First-principles data

Within r2SCAN+D3(BJ), CaMgSe<sub>2</sub> (space group No. 12) is found to have a m<sub>h</sub>* (harmonic average over directions) of 0.447 m_e.

Within r2SCAN and r2SCAN+rVV10, CaBi2Te4 (space group R-3m) is found to have an electronic dielectric constant of 13.9, an ε<sub>ionic</sub> of 22.8, a refraction index of 3.73, a birefringence of 0.650, a below-bandgap Fresnel reflectance of 0.333 and an electronic polarizability of 46.7 Å³ per formula unit.

Cs2O8IBr (space group I-4m2) (+0.5% biaxial strain in the (001) plane) was studied in r²SCAN, where its lowest zone-center optical phonon frequency (negative if imaginary) equals -41.04 cm⁻¹, its average ε<sub>∞</sub> equals 2.445, its long-wavelength refractive index n<sub>∞</sub> averaged over polarisation directions equals 1.564 and its extraordinary minus ordinary refractive index equals -0.006.

Within r²SCAN, La 3d core electrons in LaBi (space group No. 225) (reference: fcc lanthanum, in space group 225) is found to have a ΔBE (initial-state contribution) of 0.11 eV.

HgMn(SeO<sub>4</sub>)<sub>2</sub> (space group No. 12) was studied in r2SCAN with spin–orbit coupling, where its magnetocrystalline anisotropy K equals 0.048 MJ/m³ and its magnetocrystalline energy equals 0.053 meV per magnetic atom.

Within HSE06, Ge2Sn4SiC (space group Amm2) (+1.6% uniaxial strain along [100], other dimensions held) (remark: without LO-TO splitting) is found to have a top zone-centre optical mode of 510 cm⁻¹.

Within r²SCAN, PdCu5Au2 (space group I4/mmm) is found to have a worst-axis resistivity scaling figure of merit ρ<sub>0</sub> × λ of 11.5 ×10⁻¹⁶ Ω m².

Within r²SCAN, Sc<sub>3</sub>AsN (space group No. 63) is found to have a Sc 3d PDOS at E<sub>F</sub> (states/eV/Sc atom) of 0.91, an As 4s PDOS at E<sub>F</sub> (states/eV/As atom) of 0.007, an As 4p PDOS at E<sub>F</sub> (states/eV/As atom) of 0.049 and a N 2p PDOS at E<sub>F</sub> (states/eV/N atom) of 0.043.

Within r2SCAN+U, CuHgZnF<sub>6</sub> (space group No. 15) is found to have a magnetic moment at the Cu site of 0.80 Bohr magnetons.

Within r²SCAN, Sr<sub>2</sub>Nb<sub>5</sub>O<sub>9</sub> (space group No. 123) is found to have a Sr 4d PDOS at E<sub>F</sub> (states/eV/Sr atom) of 0.019, a Nb 4d PDOS at E<sub>F</sub> (states/eV/Nb atom) of 0.39 and an O 2p PDOS at E<sub>F</sub> (states/eV/O atom) of 0.029.

Electrons in MgHg3S4 (space group P-43m) was studied in r2SCAN with spin–orbit coupling (remark: The undoped crystal's own electrons and holes change the coefficient by 10 μV/K or more up to 10¹⁸ per cm³ at 900 K, and the second set's often at heavier doping and lower temperature too. Those values hang on the gap, and on giving electrons and holes the same relaxation time. r2SCAN usually makes a gap too narrow. HSE06 gives these bands a gap of 1.36 eV), where its S at carrier concentration 1e+18 cm⁻³ and T = 900 K equals -341 uV/K, its S at carrier concentration 1e+19 cm⁻³ and T = 900 K equals -190 uV/K and its S at carrier concentration 1e+20 cm⁻³ and T = 900 K equals -71 uV/K.

Within HSE06, Ga on Al's site in amorphous Al2SiO5 (mean over sites) (remark: this method failed its lab check; a learned potential made the glass; HSE06 spreads holes too much in silica) is found to have an acceptor ionization energy (−1/0) of 5.16 eV, a (−1/0) charge transition level below the CBM of 0.57 eV, a (−2/−1) charge transition level above the VBM of 4.19 eV, a (−2/−1) charge transition level below the CBM of 1.55 eV, a (−2/0) charge transition level above the VBM of 4.68 eV and a (−2/0) charge transition level below the CBM of 1.06 eV.